First-principles data

Task: estimate the r2SCAN result for tetragonal CsIr₂As₂ (space group I4/mmm, tetragonal).
Answer: r2SCAN electron-phonon resistivity at 300 K in the lowest-resistivity direction 20.65 μΩ-cm, maximum-to-minimum directional resistivity ratio from the r²SCAN functional 5.79, phonon contribution to the resistivity at 77 K (Ziman formula, r2SCAN meta-GGA) 5.10 μΩ-cm, phonon-limited temperature coefficient of resistivity α (r2SCAN, 300 K) 0.36 % per K, electron transport lifetime τtr at 300 K (Drude model, r2SCAN) 15.7 fs and Drude plasma frequency calculated with r2SCAN 3.31 eV

Q: What does r2SCAN give for Zn(OH)2 (space group P212121)?
A: The calculated energy gap is 3.4 eV.

Q: What does r2SCAN give for monoclinic TaVO₅ (space group P2₁/c, monoclinic) (spin polarisation off)?
A: The density ρ is 5.67 g/cc and the energy of cohesion is 6.64 eV per atom.

Q: What does r2SCAN give for NaNO3 (space group C2221)?
A: The total magnetic moment per atom is 0.0 μ_B/atom.

Task: estimate the PET-MAD-S 1.6 (machine-learned potential) result for tetragonal Ti₂HfC₃ (space group I4/mmm, tetragonal).
Answer: atomic volume 11 Å³ per atom

Task: estimate the PBE result for tetragonal Ti₂Al₅Si (space group P4̄m2, tetragonal).
Answer: density ρ 3.49 g/cc, decomposition energy (negative if stable) -13 meV atom⁻¹, energy of cohesion 4.45 eV per atom and density of states at the Fermi level 0.29 per eV per atom

Q: What does r2SCAN, of the electrons alone, at long wavelengths give for PbLuCuS3 (space group Cmcm)?
A: The refractive index is 2.987 and the n_max − n_min is 0.150.

Q: What does r2SCAN give for monoclinic Ac₂Zr₃O₉ (space group P2/c, monoclinic)?
A: The total magnetic moment per atom is 0.0 μ_B/atom.

Task: estimate the r2SCAN result for tetragonal CsCuI₂ (space group I4̄2d, tetragonal).
Answer: atomic volume 39 Å³ per atom

Q: What does r2SCAN+rVV10 give for monoclinic AgMgInTe₃ (space group Cm, monoclinic)?
A: The conduction-band effective mass is 0.14 m_0.

Q: What does r2SCAN give for hexagonal GdGaAl (space group P6₃/mmc, hexagonal)?
A: The atomic volume is 22 Å³ per atom.

Task: estimate the revPBE result for trigonal TiTaC (space group P3m1, trigonal).
Answer: electronic density of states near the Fermi level (within about 0.2 eV) 1.001 states/eV per atom and ⟨vF⟩ 2.589 10⁵ m/s